Calculated properties

When HfMnAs<sub>2</sub> (space group P-6m2) is calculated with r2SCAN meta-GGA, the quadrupole coupling size (Mn) is 7.07 MHz and the highest NQR line (Mn) is 2.12 MHz.